With r2SCAN+rVV10, we obtain for CaPtSb (space group F-43m, #216) a density ρ of 8.32 g/cm^3, an energy relative to competing phases of 142 meV atom⁻¹, an E_coh per atom of 4.65 eV atom⁻¹ and a density of states at the Fermi energy of 0.67 per eV per atom. With r2SCAN+rVV10, we obtain for a Bi (0001) coating on bixbyite-structured Sc2O3 (110) an interface spacing of 2.55 Å. Calculations on Hf3NbV8 (space group R3m, #160) with DFT (r2SCAN) yield an average Hf Bader charge of 0.98 e, an average Nb Bader charge of 0.17 e and an average V Bader charge of -0.39 e. Calculations on Ni2BeAlAs (space group P3m1) with DFT (r2SCAN) yield a ΔE_f of -0.39 eV atom⁻¹. Calculations on RaCrN3 (space group P2_1/m, #11) with DFT (r2SCAN) yield a magnitude of m_s(Cr) with SOC of 1.17 μB, a magnitude of m_s(N) with SOC of 0.13 μB and a total m_s (with SOC) of 1.00 μB per formula unit. Calculations on Ba6Sr3Ca2 (space group C2/m) with DFT (r2SCAN) yield a theoretical band-gap energy of 0.00 eV. Calculations on NaAgZrCl6 (space group P-31c, #163) with r2SCAN+rVV10 yield a ΔE_f of -1.84 eV atom⁻¹. With r2SCAN+rVV10, we obtain for a-AlBON (28.6 at.% Al, 14.1 at.% B, 43.5 at.% O and 13.7 at.% N) (remark: a learned potential made the glass) an average Born effective charge of Al of 2.76 e, an average Born effective charge of B of 2.07 e, an average Born effective charge of N of -2.08 e and an average Born effective charge of O of -1.83 e. With PET-OMAD-S (machine-learned potential), we obtain for cadmium gallium oxide (space group P-42m, #111) a softest optical mode frequency at q = 0 (negative if unstable) of 77.15 cm^-1. Calculations on Sc3AlO6 (space group R-3, #148) with r2SCAN+D3(BJ) yield a ΔE_f of -3.78 eV atom⁻¹. Calculations on Y3Zr2N4 (space group P-3m1) with r2SCAN+rVV10 yield a bare Drude plasma energy of 3.16 eV, a minimum Drude plasma frequency over polarization directions of 1.81 eV, a lowest volume plasmon energy E_p of 14.03 eV, a Q_LSP (−ε′/ε″) at 633 nm of 0.46, a solar absorptivity of the opaque material of 44 % and a VLT (10 nm film) of 48 %. Calculations on Hf3TiFe2 (space group Amm2, #38) (in the unit cell of Hf3TiRu2) with DFT (PBEsol) yield a density of states N(E) averaged over approximately E_F ± 0.2 eV of 1.318 states/eV per atom, a spin polarisation in the vicinity of the Fermi level of -4.42 % and a maximum local spin moment of 0.609 μB. Calculations on NaLiNb2Se4 (space group P-3m1) with PET-MAD-S 1.6 (machine-learned potential) yield a softest optical mode frequency at q = 0 (negative if unstable) of 45.16 cm^-1. With PBEsol+SOC, we obtain for substitutional Nb on the Np site (NbNp) in NpAl3 (space group Pm-3m, #221) (1 out of 8) (remark: not the ground state) a density of states N(E) averaged over approximately E_F ± 0.4 eV of 1.251 states/eV per atom, a total spin moment m_s of the cell of 23.47 μB, a maximum local spin moment of 3.146 μB and a largest absolute orbital contribution to an atom's magnetic moment of 3.082 μB. With DFT (r2SCAN), we obtain for YbCo5P3 (space group Pnma, #62) a magnitude of m_s(Yb) with SOC of 0.19 μB and a total m_s (with SOC) of 2.58 μB per formula unit. Calculations on substitutional B on the Al site (BAl) in a-AlN (average over sites) with DFT (r2SCAN) (remark: the same calculation in HSE06 failed its lab check in oxides; a learned potential made the glass) yield an ε(1+/0) − E_v of 0.02 eV and an ε(0/1-) − E_v of 2.70 eV. Calculations on CaGd2Te4 (space group P2/m, #10) with r2SCAN+rVV10 yield an n-type DOS effective mass of 0.61 m₀, an electron effective density of states (Nc) at 300 K of 1.2e+19 cm^-3, a ΔE to next CB (same spin) of 0.10 eV, a hole effective mass of 0.71 m₀, a density of states effective mass of holes of 0.99 m₀ and a N_v at 300 K of 2.5e+19 cm^-3. With DFT (r2SCAN), we obtain for Ni4Rh5 (space group I4/mmm, #139) a DOS at the Fermi level of 1.00 per eV per atom. With DFT (r2SCAN), we obtain for YZn3P3 (space group P63/mmc) an ab-plane effective electron mass of 0.40 m₀ and an electron effective mass along c of 1.4 m₀. Calculations on HfRh3B (space group Pm-3m, #221) with MACE-MPA-0 (machine-learned potential) yield a softest optical mode frequency at q = 0 (negative if unstable) of 101.7 cm^-1. Calculations on MnFe2B4 (space group Immm) with DFT (r2SCAN) yield a compression modulus of 233 GPa. With DFT (r2SCAN), we obtain for Mg4Sn2Bi (space group P21/m) a DOS at E_F with SOC of 0.40 per eV per atom. With DFT (r2SCAN), we obtain for CoNiZrSi2 (space group F222) (on the lattice of CoPdZrSi2) a magnetic moment of 0.26 μB per atom. With DFT (PBEsol), we obtain for MgPb2SSe2 (space group Cmc2_1, #36) a ΔE_f of -0.75 eV atom⁻¹.